Calculated properties

When Au4CaGa2Sc [R-3m] is calculated with r2SCAN, the ratio of absorption cross-section to particle volume for a small sphere suspended in water at wavelengths of 400 to 700 nm is 26 μm²/μm³ and the ratio of absorption cross-section to particle volume for a small sphere suspended in water at wavelengths of 700 to 1350 nm is 2.9 μm²/μm³.
We ran r²SCAN+rVV10 on BaSSe2Ti [P4/mmm] and found that its ratio of absorption cross-section to particle volume for a small sphere suspended in water at wavelengths of 400 to 700 nm is 29 μm²/μm³ and its ratio of absorption cross-section to particle volume for a small sphere suspended in water at wavelengths of 700 to 1350 nm is 3.4 μm²/μm³.
When Ag5Mg6Sn [Immm] is calculated with r2SCAN, the ratio of absorption cross-section to particle volume for a small sphere suspended in water at wavelengths of 400 to 700 nm is 10 μm²/μm³ and the ratio of absorption cross-section to particle volume for a small sphere suspended in water at wavelengths of 700 to 1350 nm is 2.8 μm²/μm³.
We ran r2SCAN on La3Pd5Si [Imma] and found that its ratio of absorption cross-section to particle volume for a small sphere suspended in water at wavelengths of 400 to 700 nm is 17 μm²/μm³ and its ratio of absorption cross-section to particle volume for a small sphere suspended in water at wavelengths of 700 to 1350 nm is 5.9 μm²/μm³.
We ran r2SCAN on In5SnZr6 [Immm] and found that its ratio of absorption cross-section to particle volume for a small sphere suspended in water at wavelengths of 400 to 700 nm is 14 μm²/μm³ and its ratio of absorption cross-section to particle volume for a small sphere suspended in water at wavelengths of 700 to 1350 nm is 6.5 μm²/μm³.
We ran r2SCAN on Ba2Ag3ZnIn4 [P-4m2] and found that its ratio of absorption cross-section to particle volume for a small sphere suspended in water at wavelengths of 400 to 700 nm is 27 μm²/μm³ and its ratio of absorption cross-section to particle volume for a small sphere suspended in water at wavelengths of 700 to 1350 nm is 4.9 μm²/μm³.
When Bi2Hf6Pd [P-62m] is calculated with r2SCAN, the ratio of absorption cross-section to particle volume for a small sphere suspended in water at wavelengths of 400 to 700 nm is 14 μm²/μm³ and the ratio of absorption cross-section to particle volume for a small sphere suspended in water at wavelengths of 700 to 1350 nm is 4.1 μm²/μm³.
We ran r2SCAN on LaVSi3 [P63/mmc] and found that its ratio of absorption cross-section to particle volume for a small sphere suspended in water at wavelengths of 400 to 700 nm is 8.9 μm²/μm³ and its ratio of absorption cross-section to particle volume for a small sphere suspended in water at wavelengths of 700 to 1350 nm is 3.0 μm²/μm³.